First-principles data

r²SCAN predicts that germanium disulfide (space group Cmc21) has a total magnetic moment per formula unit of 0.00 μB.
r2SCAN+rVV10 predicts that BiRuF7 (space group C2/m) (remark: the magnetic order is undecided) has a total magnetic moment per formula unit of 0.00 μB.
PBE+U gives CaCr7O12 (space group Im-3) (remark: another spin order may be lower) a total magnetic moment per formula unit of 20.0 μB.
GGA-PBEsol gives V2Co (space group P-3m1) (remark: another spin order may be lower) a total magnetic moment per formula unit of 0.92 μB.
r²SCAN gives ZrTi3C2 (space group P-3m1) (remark: the magnetic order is undecided) a total magnetic moment per formula unit of 0.42 μB.
r²SCAN predicts that D03 triiron aluminide has a total magnetic moment per formula unit of 7.43 μB.
r²SCAN gives Cs3PO2S2 (space group Pnma) a total magnetic moment per formula unit of 0.00 μB.
r²SCAN gives Li5ZnNbN4 (space group Pmmn) a total magnetic moment per formula unit of 0.00 μB.
SCAN predicts that YHf5Zr9O29Cl (space group P1) has a total magnetic moment per formula unit of 0.00 μB.
r2SCAN+rVV10 gives MgZnTe2 (space group I-42d) a total magnetic moment per formula unit of 0.00 μB.
r2SCAN+rVV10 predicts that CaPdN (space group P4/mmm) has a total magnetic moment per formula unit of 0.00 μB.
r2SCANh gives Ba7SnNb16O48 (space group Fmm2) a total magnetic moment per formula unit of 0.00 μB.
r²SCAN predicts that Sc12Co6Ag (space group Im-3) has a total magnetic moment per formula unit of 1.09 μB.
r²SCAN predicts that Mn3Fe2 (space group R-3m) (remark: the magnetic order is undecided) has a total magnetic moment per formula unit of 0.00 μB.
B3LYP predicts that NaVI3 (space group P63/mmc) (remark: not the ground state) has a total magnetic moment per formula unit of 3.0 μB.
r2SCAN+U predicts that LiLa2FeO6 (space group R-3) has a total magnetic moment per formula unit of 0.00 μB.